Task: estimate the DFT-LDA result for Hf2S2Se4Ti [No. 12] (remark: doubtful: it includes the strain energy of another functional's geometry).
Answer: E_f -1.4 eV/atom

Task: estimate the MS1 result for Sr2RuAlO6 [Fm-3m] (remark: not the ground state).
Answer: E_f -2.5 eV/atom

Task: estimate the PET-MAD-S 1.6 (machine-learned potential) result for As2LaLi3 [No. 164].
Answer: E_f -1.2 eV/atom

Q: What does r2SCAN meta-GGA give for AuBa3Sr3Zn2 [No. 44]?
A: The E_f is -0.2 eV/atom.